First-principles data

We ran GFN1-xTB (tight binding) on alpha-titanium (-1.2% isotropic strain within the (0001) plane) and found that its lowest optical phonon frequency at Γ (imaginary shown as negative) is 150.2 cm^-1.